Computed values

| Formula | Space group | Method | Remark | Result |
|---|---|---|---|---|
| Co4 K1 O8 | P2₁/c | DFT-r2SCAN | - | cell volume V (Z = 4) 512.2 Å³; volume per atom 9.850 Å³ |
| Fe2 Ge2 La1 | I4/mmm | DFT-PBEsol | - | unit cell volume (Z = 2) 166.7 Å³ |
| ScZrZn3 | Cmcm | DFT-r2SCAN | - | volume of the unit cell (20 atoms) 356.2 Å³; volume per atom 17.81 Å³ |
| As2 Au7 Fe2 Rb8 | I4/mmm | DFT-r2SCAN | - | cell volume (38 atoms) 1184 Å³; volume per atom 31.16 Å³ |
| TiSnSe4 | C2/m | PBE+D3(BJ) | - | volume of the conventional unit cell 278.3 Å³; number of atoms in the cell 12 |
| AlB2-type lutetium diboride | P6/mmm | DFT-r2SCAN | - | unit cell volume 33.56 Å³; number of formula units Z 1; volume per atom 11.19 Å³ |
| Cl1 H2 Lu1 O2 | P2₁/m | MACE-MPA-0 (machine-learned potential) | - | unit cell volume 136.6 Å³; number of atoms in the cell 12 |
| klockmannite copper(II) selenide | P6₃/mmc | BLYP | - | unit cell volume (Z = 6) 264.6 Å³ |
| C6 Ta2 V3 W1 | P4mm | SevenNet-0 (machine-learned potential) | - | conventional cell volume 120.7 Å³; number of atoms in the cell 12 |
| Li5AuN2 | P-3m1 | DFT-PBEsol | - | unit cell volume 89.68 Å³; number of atoms in the cell 8 |
| Cd2 Co5 Fe1 | I4/mmm | DFT-PBEsol | - | conventional cell volume (16 atoms) 202.1 Å³; volume per atom 12.63 Å³ |
| Fe6 Ru1 | C2/m | DFT-PBEsol | - | cell volume 160.0 Å³; number of formula units Z 2 |
| Au1 Cu2 Sb8 Y4 | P-4m2 | r2SCAN+rVV10 | - | unit cell volume (Z = 1) 363.3 Å³ |
| Co1 Mn2 O3 | Immm | rigid-ion Morse (force field) | - | unit-cell volume 125.7 Å³; number of formula units Z 2; volume per atom 10.47 Å³ |
| Sn3Si4Ge2C3 | Cm | DFT (LDA) | - | unit-cell volume (Z = 2) 424.4 Å³; volume per atom 17.68 Å³ |
| BaMg(CO3)2 | R-3m | DFT-PBE | - | unit cell volume (hexagonal axes) 378.0 Å³; number of atoms in the cell 30; volume per atom 12.60 Å³ |
| In3 Pd2 Sc3 | P-62m | DFT-r2SCAN | - | cell volume 162.2 Å³; number of formula units Z 1 |
| Au1 Tl1 Zr1 | F-43m | DFT-r2SCAN | - | cell volume V (Z = 4) 276.6 Å³ |
| rock-salt hafnium nitride | Fm-3m | LAK | - | volume of the unit cell (8 atoms) 93.94 Å³ |
| B2 Fe2 In1 | Cmmm | MACE-MPA-0 (machine-learned potential) | not the ground state | cell volume (10 atoms) 103.7 Å³ |
| ordered MgTe₀.₂Se₀.₈ | Immm | DFT-r2SCAN | - | cell volume (20 atoms) 431.6 Å³ |
| TiV2B2C | Cmmm | DFT-r2SCAN | - | conventional cell volume (12 atoms) 114.4 Å³; volume per atom 9.530 Å³ |
| Ag1 Ba1 Na1 S4 Ti1 | I-4 | SCAN+rVV10 | - | cell volume (16 atoms) 389.4 Å³; volume per atom 24.34 Å³ |
| Cu3 Se8 | R-3 | DFT-r2SCAN | - | cell volume V (hexagonal axes) 680.1 Å³; number of formula units Z 3 |